1. Cs3Mo2O8H [C2/m]: r2SCAN atomic volume 20.6 Å³ per atom
2. Fr2PaTe3 (francium protactinium telluride) [No. 12]: r2SCAN+rVV10 atomic volume 45.7 Å³ per atom